Calculated properties

monoclinic double perovskite MoCaSr2O6 by derived from HSE06, and from the study of self-trapping (r2SCAN, with the carrier's self-interaction removed), with any spin-orbit correction -> computed electron polaron level relative to the valence band maximum, with any spin-orbit correction to Eg 2.64 eV
hexagonal Bi2Si3O9 [P6_3/m] by derived from HSE06, and from the study of self-trapping (r2SCAN, with the carrier's self-interaction removed), with any spin-orbit correction -> computed electron polaron level relative to the valence band maximum, with any spin-orbit correction to Eg 2.97 eV